First-principles data

Within MACE-MPA-0 (machine-learned potential), triclinic ordered YSc0.5Al0.25In0.25N2 [P1] is found to have a unit cell volume (16 atoms) of 212.3 Å³. orthorhombic MgNi2Zr [Immm] was studied in r2SCAN+rVV10, where its unit cell volume (Z = 2) equals 118.6 Å³.